Computed values

crystal & space group & case & method & remark & result \\
\hline
rubidium sodium sulfide RbNaS & P4/nmm & N_S center, in the growth that favours it most & r²SCAN+rVV10 with HSE06 band edges & - & formation energy at the VBM for charge state +3 1.31 eV; formation energy at the VBM for charge state +2 0.94 eV; formation energy at the VBM for charge state +1 1.26 eV; formation energy at the VBM for charge state 0 2.40 eV; formation energy at the VBM for charge state -1 5.25 eV \\
MgGeTe2 & R-3m & Te_i center, in the growth that favours it most & r²SCAN+rVV10 with HSE06 band edges & further charges may be stable & formation energy at the VBM for charge state 0 2.03 eV; formation energy at the VBM for charge state -2 3.74 eV \\
ordered Mg0.25Cd0.75O & Pmmm & Al_Mg center, in the growth that favours it most & r²SCAN with HSE06 band edges & further charges may be stable & formation energy at the VBM for charge state +1 -1.28 eV; formation energy at the VBM for charge state 0 0.01 eV \\
AlZn2O2N & Cmc2_1 & Tm_Zn center, in equilibrium with the phases into which the crystal would decompose & r²SCAN with HSE06 band edges & - & formation energy at the VBM for charge state +1 -0.97 eV; formation energy at the VBM for charge state 0 2.29 eV \\
ordered Mg0.25Zn0.75S & I-42m & vanadium replacing Mg, in the growth that favours it most & r²SCAN with HSE06 band edges & - & formation energy at the VBM for charge state +3 -0.96 eV; formation energy at the VBM for charge state +2 -1.10 eV; formation energy at the VBM for charge state +1 -0.92 eV; formation energy at the VBM for charge state 0 1.21 eV; formation energy at the VBM for charge state -1 5.02 eV \\
Ba2Sn intermetallic & Pnma & Sr_Ba center, site 4c at 0.15 0.25 0.58, in the growth that favours it most & r²SCAN with HSE06 band edges & - & formation energy at the VBM for charge state 0 -0.02 eV \\
ordered Mg0.5Hg0.5SnP2 & I-4 & v_Sn center, site 2d at 0 0.5 0.75, in the growth that favours it most & r²SCAN+rVV10 with HSE06 band edges & - & formation energy at the VBM for charge state +2 1.22 eV; formation energy at the VBM for charge state +1 1.47 eV; formation energy at the VBM for charge state 0 1.78 eV; formation energy at the VBM for charge state -1 3.32 eV; formation energy at the VBM for charge state -2 4.59 eV; formation energy at the VBM for charge state -3 6.74 eV \\
C14H13N5O5 & P-1 & v_C center, site 2i at 0.16 0.5 0.23, in equilibrium with the phases into which the crystal would decompose & r²SCAN+rVV10 with HSE06 band edges & Its formation energy is below zero at every Fermi level, so either the crystal takes up this defect in bulk, or a competing phase that would limit it isn't listed & formation energy at the VBM for charge state 0 -0.24 eV; formation energy at the VBM for charge state -1 2.40 eV \\
AsS2 & P21 & O on S's site, site 2a at 0.32 0.51 0.44, in the growth that favours it most & r²SCAN+rVV10 with HSE06 band edges & further charges may be stable & formation energy at the VBM for charge state +2 1.32 eV; formation energy at the VBM for charge state 0 0.33 eV \\
PtSi3As2 & P1 & Se on As's site, site 1a at 0.44 0.69 0.31, in the growth that favours it most & r²SCAN with HSE06 band edges & further charges may be stable & formation energy at the VBM for charge state +1 0.21 eV; formation energy at the VBM for charge state 0 0.96 eV \\
barium silver antimonide BaAgSb & P6_3/mmc & Sn_Sb center, in the growth that favours it most & r²SCAN+rVV10 with HSE06 band edges & - & formation energy at the VBM for charge state 0 0.27 eV; formation energy at the VBM for charge state -1 0.28 eV \\
scandium gallium oxide Sc3Ga5O12 & Ia-3d & Mn_Sc center, in the growth that favours it most & r²SCAN with HSE06 band edges & further charges may be stable & formation energy at the VBM for charge state +1 -0.32 eV; formation energy at the VBM for charge state -1 3.54 eV \\
calcium hafnium sulfide CaHfS3 & Pnma & S_i center, in the growth that favours it most & r²SCAN with HSE06 band edges & further charges may be stable & formation energy at the VBM for charge state +4 0.59 eV; formation energy at the VBM for charge state +3 0.67 eV; formation energy at the VBM for charge state +2 0.69 eV; formation energy at the VBM for charge state +1 1.15 eV; formation energy at the VBM for charge state 0 1.47 eV; formation energy at the VBM for charge state -1 4.07 eV \\
AgCuO2 & C2/m & Ag vacancy, in equilibrium with the phases into which the crystal would decompose & r²SCAN with HSE06 band edges & - & formation energy at the VBM for charge state 0 1.48 eV; formation energy at the VBM for charge state -1 1.57 eV \\
scheelite-type MoCaO4 & - & v_O center, in the growth that favours it most & r²SCAN with HSE06 band edges & further charges may be stable & formation energy at the VBM for charge state +2 -3.98 eV; formation energy at the VBM for charge state +1 -1.60 eV; formation energy at the VBM for charge state 0 2.08 eV \\
strontium calcium phosphide SrCa2P2 & P-3m1 & La_Ca center, in the growth that favours it most & r²SCAN+rVV10 with HSE06 band edges & further charges may be stable & formation energy at the VBM for charge state +1 -1.08 eV \\